Computed values

According to r2SCAN meta-GGA, Mn2VAl (space group Fm-3m) has a bulk modulus of 107 GPa.